Simulation summary

Formula & Space group & Theory & Result \\
\hline
ordered ZrTe0.5S1.5 & P-3m1 & r2SCAN+rVV10 & unit cell volume (12 atoms) 304.9 Å³ \\
OsGe2 & C2/m & r2SCAN & unit cell volume (12 atoms) 188.4 Å³ \\
NaMo6Se2S6 & R-3 & r2SCAN & unit cell volume (hexagonal axes) 875.2 Å³; number of atoms in the cell 45; volume per atom 19.45 Å³ \\
Sr2CrUO6 & P21/c & r2SCAN+U & unit cell volume 270.6 Å³; number of formula units Z 2 \\
InGaPAs & P3m1 & PBEsol & unit cell volume (12 atoms) 288.3 Å³ \\
chalcopyrite ZnGeSb2 & - & r2SCAN+rVV10 & unit cell volume (Z = 4) 448.8 Å³ \\
Zr2CdN & Cmcm & MACE-MPA-0 (machine-learned potential) & unit cell volume (Z = 4) 275.6 Å³ \\
CuBTe2 & I-42d & HSE06+D3 & unit cell volume (16 atoms) 331.4 Å³; volume per atom 20.71 Å³ \\
In2GeO2 & I4/mmm & r2SCAN & unit cell volume (10 atoms) 164.1 Å³ \\
Ba5Bi2O2 & P4/mmm & MS1 & unit cell volume (Z = 1) 311.4 Å³ \\
rock-salt RbCl & Fm-3m & SevenNet-0 (machine-learned potential) & unit cell volume (Z = 4) 302.5 Å³ \\
LiPtAl2 & Fm-3m & PET-OMAD-S (machine-learned potential) & unit cell volume (16 atoms) 220.0 Å³ \\